Simulation summary

When n-type carriers in Lu₂O₅Ti [C2/c, No. 15] is calculated with HSE06+SOC, the Seebeck coefficient S at T = 600 K and doping concentration 1e+18 cm⁻³ is -772 μV/K, the Seebeck coefficient S at T = 600 K and doping concentration 1e+19 cm⁻³ is -574 μV/K, the Seebeck coefficient S at T = 600 K and doping concentration 1e+20 cm⁻³ is -376 μV/K and the Seebeck coefficient S at T = 600 K and doping concentration 1e+21 cm⁻³ is -181 μV/K.